| Crystal | Symmetry | Functional | Result |
|---|---|---|---|
| half-Heusler RhTiSb | F-43m, cubic | r2SCAN | cell volume 227.9 Å³; number of formula units Z 4; volume per atom 18.99 Å³ |
| Pt3Sr7 | P63mc, hexagonal | PBEsol | cell volume (Z = 2) 665.4 Å³ |
| monoclinic aluminum niobate | C2/m, monoclinic | LDA | cell volume 276.7 Å³; number of formula units Z 4 |
| SnGe7 | R3 | PBE | cell volume (hexagonal axes) 557.4 Å³; number of formula units Z 3; volume per atom 23.22 Å³ |
| Co2ZrO4 | P41 | PBE+U | cell volume 337.4 Å³; number of formula units Z 4 |
| AlNiTi4 | I422, tetragonal | r2SCAN | cell volume 190.3 Å³; number of formula units Z 2 |
| TaLiNaO2 | Cm, monoclinic | PET-OMat-S (machine-learned potential) | cell volume (10 atoms) 127.7 Å³ |
| ZnHgCdTe3 | Imm2, orthorhombic | PET-OMAD-S (machine-learned potential) | cell volume (12 atoms) 386.3 Å³ |
| HgZnBa3P4 | Cm, monoclinic | vdW-DF-C09 | cell volume 467.2 Å³; number of atoms in the cell 18 |
| TiMo4AlC2 | P-6m2 | HSE06 | cell volume 106.4 Å³; number of formula units Z 1 |
| Cs2CaCl2IBr | Cmcm | PET-OMAD-S (machine-learned potential) | cell volume (28 atoms) 1059 Å³ |
| Al2CuAgS4 | I-4, tetragonal | MACE-MPA-0 (machine-learned potential) | cell volume (16 atoms) 323.8 Å³ |
| Mg2ZrPt4Ge | P4/mmm | SevenNet-0 (machine-learned potential) | cell volume (8 atoms) 132.5 Å³ |
| AlScAc2O6 | R-3, rhombohedral | r2SCAN | cell volume (hexagonal axes, 30 atoms) 377.4 Å³ |
| SiS | Cmc21 | rev-vdW-DF2 | cell volume 176.6 Å³; number of atoms in the cell 8 |
| wurtzite InSb | P63mc | HSE06 | cell volume (Z = 2) 140.1 Å³ |